According to r2SCAN+U, Sr3V5O12 (I4_1/acd, tetragonal) has a unit cell volume (Z = 8) of 2061 Å³.
At the DFT-PBE level, AgCrP2Se6 (Fdd2, orthorhombic) shows a volume of the conventional unit cell (80 atoms) of 1903 Å³.
At the hybrid DFT (HSE06) level, chalcopyrite CuInSe2 shows a unit-cell volume of 398.4 Å³ and a number of atoms in the cell of 16.
At the DFT-PBEsol level, Hf2VTiN4 (I4/mmm, tetragonal) (remark: not the ground state) shows a unit cell volume (Z = 2) of 165.7 Å³.
According to SevenNet-l3i5 (machine-learned potential), Ba3SrO8 (Fmmm, orthorhombic) has a volume of the unit cell of 864.8 Å³ and a number of atoms in the cell of 48.
At the hybrid DFT (HSE06) level, AlThTaO6 (P2_12_12_1, orthorhombic) shows a volume of the unit cell of 430.6 Å³ and a number of formula units Z of 4.
According to vdW-DF-C09, PbSnSb2 (R3m, rhombohedral) has a cell volume V (hexagonal axes, 12 atoms) of 480.3 Å³.
According to DFT-PBEsol, Co2Cu3Ni3 (Pm, monoclinic) has a volume of the unit cell of 85.75 Å³ and a number of atoms in the cell of 8.
At the DFT (r2SCAN) level, Ni5Rh2Cu (I4/mmm, tetragonal) shows a cell volume V (16 atoms) of 185.8 Å³.
According to SevenNet-0 (machine-learned potential), Sc2Al2B3N7 (Imm2) has a conventional cell volume (28 atoms) of 259.6 Å³.
According to DFT (r2SCAN), WPt2Cd (P4/mmm, tetragonal) has a volume of the conventional unit cell (4 atoms) of 64.67 Å³.
According to DFT-PBEsol, MgSe (R3m, rhombohedral) has a unit cell volume (hexagonal axes) of 627.8 Å³ and a number of formula units Z of 12.
At the DFT (r2SCAN) level, LaPrAl2O6 (R32, rhombohedral) shows a unit-cell volume (hexagonal axes, 30 atoms) of 324.9 Å³.
At the WC level, Cs2Rb2BeAsP (R3m, rhombohedral) shows a conventional cell volume (hexagonal axes, 21 atoms) of 805.8 Å³.
According to DFT (LDA), Au2ZnSnS4 (I-42m) has a cell volume V (Z = 2) of 350.1 Å³.
At the DFT (r2SCAN) level, Zr3Ni4Sn3 (I-4m2) shows a unit cell volume (20 atoms) of 352.4 Å³.
According to MACE-MPA-0 (machine-learned potential), NaBa2SbO (P4/mmm, tetragonal) has a unit cell volume (5 atoms) of 146.6 Å³.
According to PET-MAD-S 1.6 (machine-learned potential), In4AlAs3Sb2 (Cm, monoclinic) has a unit cell volume of 592.5 Å³ and a number of formula units Z of 2.
According to MACE-MPA-0 (machine-learned potential), Hf2ZrNbO8 (P-4m2, tetragonal) has a unit cell volume of 135.5 Å³ and a number of formula units Z of 1.
According to DFT (r2SCAN), Sc2InAlN4 (Pm) has a unit cell volume of 108.4 Å³ and a number of formula units Z of 1.
At the HISS level, In4PBiSb2 (Amm2, orthorhombic) shows a cell volume V (16 atoms) of 521.7 Å³.
At the DFT-PBEsol level, Y2Cu2Zn (Immm, orthorhombic) shows a unit cell volume of 189.5 Å³ and a number of atoms in the cell of 10.
At the N12 level, LaSb (P4/mmm, tetragonal) shows a cell volume (2 atoms) of 57.41 Å³.
At the DFT (r2SCAN) level, CaSbF6 (R-3, rhombohedral) shows a cell volume V (hexagonal axes, Z = 3) of 420.7 Å³ and a volume per atom of 17.53 Å³.
At the rigid-ion Morse (force field) level, HT-clinoenstatite MgSiO3 shows a cell volume of 441.7 Å³ and a number of atoms in the cell of 40.
According to SevenNet-0 (machine-learned potential), Cs2CuMnI3Cl3 (Fmm2, orthorhombic) has a unit-cell volume (Z = 4) of 1393 Å³.
According to DFT-PBE, cubic EuTiO3 has a volume of the unit cell (Z = 1) of 60.59 Å³.
At the r2SCAN+D4 level, Ti(CN2)2 (Pbcn, orthorhombic) shows a unit cell volume (28 atoms) of 379.7 Å³ and a volume per atom of 13.56 Å³.
At the DFT-PBE level, FeNi9 (P-6m2, hexagonal) shows a cell volume (10 atoms) of 109.7 Å³ and a volume per atom of 10.97 Å³.
According to DFT (r2SCAN), Ba3Nb4O12 (Im-3m, cubic) has a cell volume (Z = 2) of 532.0 Å³ and a volume per atom of 14.00 Å³.
At the SevenNet-0 (machine-learned potential) level, Pb2CdSeO6 (Fm-3m) shows a unit cell volume of 543.4 Å³ and a number of atoms in the cell of 40.
At the DFT-PBEsol level, defect chalcopyrite ZnGa2Te4 (I-4, tetragonal) shows a unit cell volume (Z = 2) of 414.2 Å³.